At the r2SCAN+rVV10 level, LiAgAl<sub>2</sub>S<sub>4</sub> (P2<sub>1</sub>) shows a total spin moment per formula unit of 0.00 μB. According to DFT (r2SCAN), CsClF (I4/mcm) has a total spin moment per formula unit of 0.00 μB.